Calculated properties

r²SCAN predicts that the calcium iron hafnium nitride CaFeHf$_{2}$N$_{4}$ [Cmcm] has a total magnetic moment per formula unit of 0.00 μB.